First-principles data

[r2SCAN+U] SrCo2GeO6 (space group Ama2): formation energy per atom = -1.9 eV per atom
[r2SCAN+U] CrTi3Sb2(PO4)6 (space group P1): formation energy per atom = -2.5 eV per atom